Pb<sub>2</sub>GeO<sub>4</sub> (lead orthogermanate) (I4/mmm) by GGA-PBEsol -> volume of the conventional unit cell 188.6 Å³, number of atoms in the cell 14
Fe2TiO4 (Imma) by r2SCAN0 -> volume of the conventional unit cell 306.6 Å³, number of formula units Z 4
La2RhFeSi4 (Pm) by GGA-PBEsol -> volume of the unit cell (8 atoms) 143.9 Å³
Fe<sub>2</sub>Al (P-3m1) by r²SCAN -> cell volume 36.95 Å³, number of atoms in the cell 3